Compound & Symmetry & Theory & Result \\
\hline
anti-rutile dititanium nitride & - & GGA-PBE & volume of the conventional unit cell 74.41 Å³; number of formula units Z 2; volume per atom 12.40 Å³ \\
NbAl$_{2}$C$_{3}$ & Immm & PET-OMAD-S (machine-learned potential) & cell volume V (Z = 2) 121.7 Å³ \\
Ba3TaVO8 & P-3 & r²SCAN & unit cell volume (78 atoms) 1250 Å³ \\
ordered In$_{0.75}$Al$_{0.25}$P$_{0.5}$Sb$_{0.5}$ & Pmm2 & PET-OMAD-S (machine-learned potential) & cell volume V 226.2 Å³; number of atoms in the cell 8; volume per atom 28.28 Å³ \\